First-principles data

| compound | symmetry | functional | result |
|---|---|---|---|
| Rb3SeS2 | P-62m, No. 189 | r2SCAN+rVV10 | density ρ 3.13 g/cm³; energy above the convex hull of competing phases 11 meV atom⁻¹; cohesive energy E_c 2.99 eV atom⁻¹ |
| CaAu2(CN)4 | P2/m, No. 10 | DFT-r2SCAN | density ρ 4.47 g/cm³; cohesive energy E_c 5.41 eV atom⁻¹ |
| LaTiSbO6 | P312, No. 149 | DFT-r2SCAN | density ρ 5.48 g/cm³; cohesive energy E_c 5.98 eV atom⁻¹ |
| ZnIn2ZrS5 | P3m1, No. 156 | r2SCAN+rVV10 | density ρ 4.21 g/cm³; energy above the convex hull of competing phases 73 meV atom⁻¹; cohesive energy E_c 4.20 eV atom⁻¹ |
| RbTlTi2O5 | Cm, No. 8 | DFT-r2SCAN | density ρ 5.24 g/cm³; energy above the convex hull of competing phases 32 meV atom⁻¹; cohesive energy E_c 5.61 eV atom⁻¹ |
| L21 Cu2ZrIn | - | DFT-r2SCAN | density ρ 8.49 g/cm³; energy above the convex hull of competing phases -30 meV atom⁻¹; cohesive energy E_c 4.25 eV atom⁻¹; density of states at the Fermi level 0.32 per eV per atom |
| PbSi5O12 | C2/m, No. 12 | DFT-r2SCAN | density ρ 5.68 g/cm³; energy above the convex hull of competing phases 276 meV atom⁻¹; cohesive energy E_c 5.75 eV atom⁻¹ |
| Rb3Au2Cl | Cmcm, No. 63 | r2SCAN+rVV10 | density ρ 5.53 g/cm³; energy above the convex hull of competing phases 46 meV atom⁻¹; cohesive energy E_c 2.79 eV atom⁻¹ |
| RaNiMn2O6 | Cm | r2SCAN+U | density ρ 5.88 g/cm³; energy above the convex hull of competing phases 0 meV atom⁻¹ |
| MnThI6 | R-3, No. 148 | r2SCAN+U | density ρ 4.44 g/cm³; energy above the convex hull of competing phases 30 meV atom⁻¹ |
| CaCuZnP2 | P3m1 | DFT-r2SCAN | density ρ 4.24 g/cm³; energy above the convex hull of competing phases 68 meV atom⁻¹; cohesive energy E_c 3.54 eV atom⁻¹; density of states at the Fermi level 0.37 per eV per atom |
| Na2CdO2 | I41/acd, No. 142 | DFT-r2SCAN | density ρ 4.46 g/cm³; energy above the convex hull of competing phases 376 meV atom⁻¹; cohesive energy E_c 2.75 eV atom⁻¹ |
| ε-NiIn | P6/mmm | r2SCAN+rVV10 | density ρ 8.57 g/cm³; energy above the convex hull of competing phases -25 meV atom⁻¹; cohesive energy E_c 4.00 eV atom⁻¹; density of states at the Fermi level 0.41 per eV per atom |
| Li3TlSi | R3m, No. 160 | DFT-r2SCAN | density ρ 4.93 g/cm³; energy above the convex hull of competing phases 94 meV atom⁻¹; cohesive energy E_c 2.46 eV atom⁻¹; density of states at the Fermi level 0.06 per eV per atom |
| Ni2SbTe2 | P-3m1, No. 164 | r2SCAN+rVV10 | density ρ 7.62 g/cm³; energy above the convex hull of competing phases 201 meV atom⁻¹; cohesive energy E_c 3.61 eV atom⁻¹; density of states at the Fermi level 0.68 per eV per atom |
| Bi2MgTiO6 | R3, No. 146 | DFT-r2SCAN | density ρ 7.72 g/cm³; energy above the convex hull of competing phases 14 meV atom⁻¹; cohesive energy E_c 5.05 eV atom⁻¹ |
| K2IrO4 | I4/mmm, No. 139 | DFT-r2SCAN | density ρ 5.50 g/cm³; energy above the convex hull of competing phases 62 meV atom⁻¹; cohesive energy E_c 4.11 eV atom⁻¹; density of states at the Fermi level 0.37 per eV per atom |
| K3TlF4 | Pm-3m | DFT-r2SCAN | density ρ 4.18 g/cm³; energy above the convex hull of competing phases 16 meV atom⁻¹ |
| Ba3Zn2As4 | C2/m, No. 12 | r2SCAN+rVV10 | density ρ 5.62 g/cm³; energy above the convex hull of competing phases 3 meV atom⁻¹; cohesive energy E_c 3.54 eV atom⁻¹; density of states at the Fermi level 0.09 per eV per atom |
| CsLaS2 | P63/mmc, No. 194 | r2SCAN+rVV10 | density ρ 4.33 g/cm³; energy above the convex hull of competing phases -130 meV atom⁻¹; cohesive energy E_c 4.97 eV atom⁻¹ |
| BiSc4O4Br | Imma, No. 74 | DFT-r2SCAN | density ρ 5.43 g/cm³; energy above the convex hull of competing phases 76 meV atom⁻¹; cohesive energy E_c 6.05 eV atom⁻¹ |
| Cs2RbGdCl6 | Fm-3m | DFT-r2SCAN | density ρ 3.16 g/cm³; energy above the convex hull of competing phases 31 meV atom⁻¹; cohesive energy E_c 3.83 eV atom⁻¹ |
| CaMgCd4 | F-43m, No. 216 | DFT-r2SCAN | density ρ 6.03 g/cm³; energy above the convex hull of competing phases 58 meV atom⁻¹; cohesive energy E_c 1.54 eV atom⁻¹; density of states at the Fermi level 0.32 per eV per atom |
| GaF | P4/nmm, No. 129 | r2SCAN+rVV10 | density ρ 4.86 g/cm³; energy above the convex hull of competing phases 314 meV atom⁻¹; cohesive energy E_c 3.61 eV atom⁻¹; density of states at the Fermi level 0.05 per eV per atom |
| ZrBeB | Imma, No. 74 | r2SCAN+rVV10 | density ρ 5.24 g/cm³; cohesive energy E_c 6.05 eV atom⁻¹; density of states at the Fermi level 0.288 per eV per atom |
| BeAs2 | I41/amd, No. 141 | DFT-r2SCAN | density ρ 4.67 g/cm³; energy above the convex hull of competing phases 20 meV atom⁻¹; cohesive energy E_c 3.40 eV atom⁻¹ |
| Dy2Ni3B6 | Cmmm, No. 65 | DFT-PBE | density ρ 8.09 g/cm³; energy above the convex hull of competing phases 4 meV atom⁻¹; density of states at the Fermi level 0.46 per eV per atom |
| ZnGa2ZrN4 | R3m, No. 160 | DFT-PBEsol | density ρ 6.23 g/cm³ |
| Th2Ge | I4/mcm | DFT-r2SCAN | density ρ 10.62 g/cm³; cohesive energy E_c 5.89 eV atom⁻¹; density of states at the Fermi level 0.60 per eV per atom |
| MgIn2TiO6 | Pmmn, No. 59 | r2SCAN+U | density ρ 5.55 g/cm³; energy above the convex hull of competing phases 32 meV atom⁻¹ |
| Ca10V6O25 | P-6, No. 174 | DFT-r2SCAN | density ρ 3.13 g/cm³; energy above the convex hull of competing phases -11 meV atom⁻¹; cohesive energy E_c 6.02 eV atom⁻¹ |
| Rb3V5O14 | P31m, No. 157 | r2SCAN+rVV10 | density ρ 3.65 g/cm³; energy above the convex hull of competing phases -10 meV atom⁻¹; cohesive energy E_c 5.63 eV atom⁻¹ |